Task: estimate the r2SCAN+rVV10 with HSE06 band edges result for a substitutional C impurity at the Sb site (C_Sb) in ZnSnSbAs (Cc) (growth conditions most conducive to defect formation).
Answer: formation energy at the VBM for charge state 0 2.85 eV and formation energy at the VBM for charge state -1 2.86 eV

Q: What does r2SCAN+rVV10 with HSE06 band edges give for O on P's site in fibrous red P (P-1) (site 2i at 0.04 0.1 0.35, in the growth that favours it most)?
A: The formation energy at the VBM for charge state +1 is 1.54 eV, the formation energy at the VBM for charge state 0 is 1.80 eV and the formation energy at the VBM for charge state -1 is 3.30 eV.